First-principles data

Within DFT (r2SCAN), ScGe₂TaO₈ (I-4, No. 82) is found to have a volume of the conventional unit cell of 239.8 Å³ and a number of formula units Z of 2.
Within DFT (r2SCAN), InWO (P-1, No. 2) is found to have a volume of the conventional unit cell of 647.3 Å³ and a number of formula units Z of 12.
ScGa3O6 (P-1) was studied in DFT (r2SCAN), where its volume of the conventional unit cell equals 222.6 Å³ and its number of atoms in the cell equals 20.
Within DFT (r2SCAN), HfZr3Ni2Ge2Si2 (Cm) is found to have a volume of the conventional unit cell of 324.7 Å³, a number of formula units Z of 2 and a volume per atom of 16.24 Å³.
IrCo (I41/amd) was studied in DFT (PBEsol), where its volume of the conventional unit cell (Z = 4) equals 97.06 Å³ and its volume per atom equals 12.13 Å³.
NdOI (P4/nmm, No. 129) was studied in PBE+D3(BJ), where its volume of the conventional unit cell equals 145.7 Å³ and its number of formula units Z equals 2.
Pb₂TiSnO₆ (Fm-3m, No. 225) was studied in DFT (r2SCAN), where its volume of the conventional unit cell equals 516.1 Å³, its number of formula units Z equals 4 and its volume per atom equals 12.90 Å³.
Be₂Hg₃Se₂Te₃ (R3m, No. 160) was studied in DFT (PBEsol), where its volume of the conventional unit cell (hexagonal axes, 30 atoms) equals 816.7 Å³.
Ga6P5As (P31m) was studied in PET-MAD-S 1.6+D3(BJ) (machine-learned potential), where its volume of the conventional unit cell (Z = 1) equals 244.0 Å³.
Within DFT (r2SCAN), Rh3Co2 (I4/mmm) (remark: doubtful) is found to have a volume of the conventional unit cell of 129.8 Å³, a number of formula units Z of 2 and a volume per atom of 12.98 Å³.
KCuMnF₆ (C2/c, No. 15) was studied in DFT (PBEsol), where its volume of the conventional unit cell (36 atoms) equals 549.0 Å³.
MnPtCu₂ (I4/mmm, No. 139) was studied in PET-OMat-S (machine-learned potential), where its volume of the conventional unit cell equals 107.1 Å³ and its number of atoms in the cell equals 8.
LiCaF3 (Cmcm) was studied in r2SCAN+rVV10, where its volume of the conventional unit cell (Z = 4) equals 231.2 Å³.
Within HISS, CaPdSi₂Ge (I4mm, No. 107) is found to have a volume of the conventional unit cell (10 atoms) of 181.6 Å³.
TiHfS₃Se (P3m1, No. 156) was studied in PBE+D3(BJ), where its volume of the conventional unit cell equals 125.3 Å³ and its number of formula units Z equals 1.
Within DFT (PBE), Lu2C (R-3m) is found to have a volume of the conventional unit cell (hexagonal axes) of 186.5 Å³ and a number of atoms in the cell of 9.